{"compound": "ordered PdTe₀.₅Se₁.₅", "space_group": "C2/m, No. 12", "method": "r²SCAN+rVV10", "energy above hull [meV/atom]": 8, "cohesive energy [eV/atom]": 3.57, "states at Fermi level [per eV per atom]": 0.40, "unenhanced Sommerfeld coefficient [mJ/(mol K²)]": 2.82, "density [g/cm³]": 7.61, "formation energy with spin-orbit coupling [eV/atom]": -0.321}
{"compound": "CaScMg6", "space_group": "P4/mmm", "method": "r2SCAN", "energy above hull [meV/atom]": 51, "cohesive energy [eV/atom]": 2.06, "states at Fermi level [per eV per atom]": 0.70, "unenhanced Sommerfeld coefficient [mJ/(mol K²)]": 13.12, "density [g/cm³]": 1.93}
{"compound": "NaLiIrCl₆", "space_group": "P3̄1c, No. 163", "method": "r2SCAN", "energy above hull [meV/atom]": 15, "cohesive energy [eV/atom]": 3.22, "states at Fermi level [per eV per atom]": 0.30, "unenhanced Sommerfeld coefficient [mJ/(mol K²)]": 6.39, "density [g/cm³]": 3.52, "formation energy with spin-orbit coupling [eV/atom]": -1.290}
{"compound": "ordered MnSb₀.₂₅As₀.₇₅", "space_group": "P6̄m2, No. 187", "method": "r2SCAN", "energy above hull [meV/atom]": 27, "cohesive energy [eV/atom]": 3.37, "states at Fermi level [per eV per atom]": 0.42, "unenhanced Sommerfeld coefficient [mJ/(mol K²)]": 1.96, "density [g/cm³]": 6.36, "formation energy with spin-orbit coupling [eV/atom]": -0.366}
{"compound": "SrAg₄Sn₂", "space_group": "P4₂/mnm, No. 136", "method": "r2SCAN", "energy above hull [meV/atom]": 71, "cohesive energy [eV/atom]": 3.03, "states at Fermi level [per eV per atom]": 0.49, "unenhanced Sommerfeld coefficient [mJ/(mol K²)]": 8.05, "density [g/cm³]": 7.88, "formation energy with spin-orbit coupling [eV/atom]": -0.201}
{"compound": "Y2MnCo3", "space_group": "P63/mmc", "method": "r2SCAN", "energy above hull [meV/atom]": 74, "cohesive energy [eV/atom]": 4.35, "states at Fermi level [per eV per atom]": 0.71, "unenhanced Sommerfeld coefficient [mJ/(mol K²)]": 10.02, "density [g/cm³]": 6.90}
{"compound": "Mg₅Rh₆In", "space_group": "Immm, No. 71", "method": "r2SCAN", "energy above hull [meV/atom]": 0.0, "cohesive energy [eV/atom]": 4.14, "states at Fermi level [per eV per atom]": 0.42, "unenhanced Sommerfeld coefficient [mJ/(mol K²)]": 12.0, "density [g/cm³]": 7.85}
{"compound": "Hf₄Ir₅Zn", "space_group": "P4/mmm, No. 123", "method": "r2SCAN", "energy above hull [meV/atom]": 66, "cohesive energy [eV/atom]": 7.14, "states at Fermi level [per eV per atom]": 0.52, "unenhanced Sommerfeld coefficient [mJ/(mol K²)]": 12.3, "density [g/cm³]": 17.29, "formation energy with spin-orbit coupling [eV/atom]": -0.884}
{"compound": "C", "space_group": "P6₃/mmc, No. 194", "method": "r²SCAN+rVV10", "energy above hull [meV/atom]": 4, "cohesive energy [eV/atom]": 7.71, "states at Fermi level [per eV per atom]": 0.013, "unenhanced Sommerfeld coefficient [mJ/(mol K²)]": 0.03, "density [g/cm³]": 2.24, "experiment": "C (graphite, P63/mmc): Sommerfeld coefficient = 0.014 mJ/(mol K²); C (phase not stated): cohesive energy = 7.37 eV per atom, density = 2250 kg/m³ (293 K, not diamond)"}
{"compound": "Sc₃PdAuIn₃", "space_group": "P6̄, No. 174", "method": "r2SCAN", "energy above hull [meV/atom]": 9, "cohesive energy [eV/atom]": 4.09, "states at Fermi level [per eV per atom]": 0.56, "unenhanced Sommerfeld coefficient [mJ/(mol K²)]": 10.64, "density [g/cm³]": 7.86, "formation energy with spin-orbit coupling [eV/atom]": -0.751}
{"compound": "RbPtSi", "space_group": "Cmce", "method": "r2SCAN", "energy above hull [meV/atom]": 0.0, "cohesive energy [eV/atom]": 4.27, "states at Fermi level [per eV per atom]": 0.23, "unenhanced Sommerfeld coefficient [mJ/(mol K²)]": 1.62, "density [g/cm³]": 5.88, "formation energy with spin-orbit coupling [eV/atom]": -0.553}
{"compound": "Sr₂Zn₃In₅", "space_group": "Ibam, No. 72", "method": "r2SCAN", "energy above hull [meV/atom]": 23, "cohesive energy [eV/atom]": 2.40, "states at Fermi level [per eV per atom]": 0.32, "unenhanced Sommerfeld coefficient [mJ/(mol K²)]": 7.4, "density [g/cm³]": 6.32}
{"compound": "BaRuSn₄", "space_group": "I4/mcm, No. 140", "method": "r2SCAN", "energy above hull [meV/atom]": 101, "cohesive energy [eV/atom]": 3.89, "states at Fermi level [per eV per atom]": 0.24, "unenhanced Sommerfeld coefficient [mJ/(mol K²)]": 3.30, "density [g/cm³]": 6.89, "formation energy with spin-orbit coupling [eV/atom]": -0.326}
{"compound": "SrPd6Cu6", "space_group": "Immm", "method": "r2SCAN", "energy above hull [meV/atom]": 13, "cohesive energy [eV/atom]": 4.06, "states at Fermi level [per eV per atom]": 0.30, "unenhanced Sommerfeld coefficient [mJ/(mol K²)]": 9.2, "density [g/cm³]": 9.69}
{"compound": "Pd5Cu4Al", "space_group": "P4/mmm", "method": "r2SCAN", "energy above hull [meV/atom]": 33, "cohesive energy [eV/atom]": 4.31, "states at Fermi level [per eV per atom]": 0.25, "unenhanced Sommerfeld coefficient [mJ/(mol K²)]": 5.8, "density [g/cm³]": 10.12}
{"compound": "MgIrCuAl", "space_group": "F4̄3m, No. 216", "method": "r2SCAN", "energy above hull [meV/atom]": 94, "cohesive energy [eV/atom]": 4.57, "states at Fermi level [per eV per atom]": 0.33, "unenhanced Sommerfeld coefficient [mJ/(mol K²)]": 3.08, "density [g/cm³]": 9.17, "formation energy with spin-orbit coupling [eV/atom]": -0.475}